Simulation summary

Crystal	Space group	Functional	VBM offset between the two spin channels [eV]	Absolute difference between majority- and minority-spin CBM energies [eV]
KBiCrCl6	C2/c	r²SCAN+U+rVV10	1.96	0.92